PBEsol gives Cs3RbSe2 (space group P-4m2) (at 0.5 GPa) a lowest Γ-point phonon frequency excluding acoustic modes (imaginary reported as negative) of 42.92 cm⁻¹, an average high-frequency dielectric constant of 3.667, a polarization-averaged long-wavelength refractive index of 1.915 and an optical anisotropy Δn (ne − no) of 0.000.
r2SCAN predicts that SbTe5 (space group P2/m) ((001)-plane biaxial strain: +1%) has a lowest Γ-point phonon frequency excluding acoustic modes (imaginary reported as negative) of -48.32 cm⁻¹.
r2SCAN+D3(BJ) predicts that Tl3Ga3S3Te2Se (space group P31m) has a lowest Γ-point phonon frequency excluding acoustic modes (imaginary reported as negative) of 40.16 cm⁻¹.
r2SCAN predicts that Cu2CdPbO2Te2 (space group Fmm2) (at p = 2 GPa) has a lowest Γ-point phonon frequency excluding acoustic modes (imaginary reported as negative) of 33.82 cm⁻¹.
PBEsol predicts that Ta4NiPd5 (space group Cmmm) has a lowest Γ-point phonon frequency excluding acoustic modes (imaginary reported as negative) of 78.95 cm⁻¹.
PBEsol predicts that SrAgSi (space group P63/mmc) has a lowest Γ-point phonon frequency excluding acoustic modes (imaginary reported as negative) of 68.30 cm⁻¹.
PBEsol gives B2PAs (space group P-4m2) (at p = 12 GPa) a lowest Γ-point phonon frequency excluding acoustic modes (imaginary reported as negative) of 241.5 cm⁻¹, an isotropic average of the lattice thermal conductivity tensor at room temperature of 544.7 W m-1 K-1, a κL (⊥ c, 300 K) of 592.9 W m-1 K-1, a c-axis phonon thermal conductivity κph at room temperature of 448.3 W m-1 K-1 and a lattice thermal conductivity (κxx + κyy + κzz)/3 at room temperature with one isotope per element of 603.0 W m-1 K-1.
PET-MAD-S 1.6 (machine-learned potential) predicts that Rb2NaBeF6 (space group Fm-3m) has a lowest Γ-point phonon frequency excluding acoustic modes (imaginary reported as negative) of 98.70 cm⁻¹.
HSE06 predicts that Y2Zn2Te (space group P-6m2) has a lowest Γ-point phonon frequency excluding acoustic modes (imaginary reported as negative) of 91.98 cm⁻¹.
r2SCAN predicts that Hf3ZrO (space group Pm-3m) has a lowest Γ-point phonon frequency excluding acoustic modes (imaginary reported as negative) of 114.8 cm⁻¹, an electron-phonon coupling strength λ of 0.378 and an electron MFP at room temperature of 6.215 nm.
r2SCAN predicts that MgHfAs2 (space group R-3m) has a lowest Γ-point phonon frequency excluding acoustic modes (imaginary reported as negative) of 102.5 cm⁻¹.
r2SCAN predicts that Ba2ScAuO6 (space group Fm-3m) has a lowest Γ-point phonon frequency excluding acoustic modes (imaginary reported as negative) of 120.6 cm⁻¹, an isotropic average of the lattice thermal conductivity tensor at room temperature of 6.987 W m-1 K-1 and a lattice thermal conductivity (κxx + κyy + κzz)/3 at room temperature with one isotope per element of 7.011 W m-1 K-1.
HISS predicts that ZnScSe2 (space group R-3m) (with the lattice vectors of MgScSe2) has a lowest Γ-point phonon frequency excluding acoustic modes (imaginary reported as negative) of 71.15 cm⁻¹.
LDA gives CaMg2Cu2 (space group I4/mmm) a lowest Γ-point phonon frequency excluding acoustic modes (imaginary reported as negative) of 113.5 cm⁻¹.
GFN1-xTB (tight binding) predicts that Ti (space group P6/mmm) (+1.5% uniaxial strain along [0001]) has a lowest Γ-point phonon frequency excluding acoustic modes (imaginary reported as negative) of -44.02 cm⁻¹.
PBEsol predicts that ZrNbCB (space group P4/mmm) has a lowest Γ-point phonon frequency excluding acoustic modes (imaginary reported as negative) of 208.8 cm⁻¹, a ρab (phonon-limited, 300 K) of 30.67 μΩ·cm, a ρph(300 K) along c of 25.05 μΩ·cm, an electron-phonon coupling strength λ of 0.375 and an electron MFP at room temperature of 11.37 nm.
PET-OMat-S (machine-learned potential) predicts that chalcopyrite copper aluminum selenide (space group I-42d) (+2.25% uniaxial deformation along [110]) has a lowest Γ-point phonon frequency excluding acoustic modes (imaginary reported as negative) of 53.78 cm⁻¹.
HSE06 gives CdZn3S3Te (space group P3m1) a lowest Γ-point phonon frequency excluding acoustic modes (imaginary reported as negative) of 40.65 cm⁻¹.
PET-OMAD-S (machine-learned potential) gives YRh4CuGa2 (space group P4/mmm) a lowest Γ-point phonon frequency excluding acoustic modes (imaginary reported as negative) of 92.96 cm⁻¹.
r2SCAN predicts that NiCu2Sn4 (space group C2/m) has a lowest Γ-point phonon frequency excluding acoustic modes (imaginary reported as negative) of 74.11 cm⁻¹.
Stillinger-Weber (force field) gives CdHg2Zn2Te5 (space group R3m) a lowest Γ-point phonon frequency excluding acoustic modes (imaginary reported as negative) of 12.85 cm⁻¹.
PBEsol predicts that PdC2 (space group Pa-3) has a lowest Γ-point phonon frequency excluding acoustic modes (imaginary reported as negative) of 91.82 cm⁻¹.
r2SCAN predicts that Cd3Zn3S2Te4 (space group P3m1) has a lowest Γ-point phonon frequency excluding acoustic modes (imaginary reported as negative) of 20.22 cm⁻¹.
r2SCAN gives MgMoN2 (space group P63/mmc) (-2% uniaxial deformation along [0001]) a lowest Γ-point phonon frequency excluding acoustic modes (imaginary reported as negative) of 131.5 cm⁻¹, an isotropic average of the lattice thermal conductivity tensor at room temperature of 59.03 W m-1 K-1, a κL (⊥ c, 300 K) of 70.25 W m-1 K-1, a c-axis phonon thermal conductivity κph at room temperature of 36.60 W m-1 K-1 and a lattice thermal conductivity (κxx + κyy + κzz)/3 at room temperature with one isotope per element of 73.56 W m-1 K-1.
r2SCAN predicts that IrN2 (space group P21/c) (+2.4% uniaxial strain along [010]) has a lowest Γ-point phonon frequency excluding acoustic modes (imaginary reported as negative) of 172.5 cm⁻¹.
PBEsol predicts that Ta2GeC (space group R3m) has a lowest Γ-point phonon frequency excluding acoustic modes (imaginary reported as negative) of 152.7 cm⁻¹.
PBEsol predicts that MgZrNi2 (space group P4/mmm) has a lowest Γ-point phonon frequency excluding acoustic modes (imaginary reported as negative) of 141.2 cm⁻¹, a ρab (phonon-limited, 300 K) of 16.98 μΩ·cm, a ρph(300 K) along c of 17.43 μΩ·cm, an electron-phonon coupling strength λ of 0.428 and an electron MFP at room temperature of 6.178 nm.
SevenNet-l3i5 (machine-learned potential) predicts that CaGaP (space group P4/nmm) has a lowest Γ-point phonon frequency excluding acoustic modes (imaginary reported as negative) of 43.55 cm⁻¹.
PBEsol predicts that In5Al2Sb7 (space group R3m) has a lowest Γ-point phonon frequency excluding acoustic modes (imaginary reported as negative) of 20.78 cm⁻¹, an isotropic average of the lattice thermal conductivity tensor at room temperature of 9.053 W m-1 K-1, a κL (⊥ c, 300 K) of 9.831 W m-1 K-1, a c-axis phonon thermal conductivity κph at room temperature of 7.499 W m-1 K-1 and a lattice thermal conductivity (κxx + κyy + κzz)/3 at room temperature with one isotope per element of 9.109 W m-1 K-1.
rev-vdW-DF2 gives AlSiS3 (space group P-31m) a lowest Γ-point phonon frequency excluding acoustic modes (imaginary reported as negative) of 141.2 cm⁻¹.
PBEsol gives ZnHgIn2F10 (space group P-1) a lowest Γ-point phonon frequency excluding acoustic modes (imaginary reported as negative) of 18.21 cm⁻¹, an average high-frequency dielectric constant of 2.663 and a polarization-averaged long-wavelength refractive index of 1.632.
WC gives Ga2AlBP4 (space group P3m1) a lowest Γ-point phonon frequency excluding acoustic modes (imaginary reported as negative) of 64.85 cm⁻¹.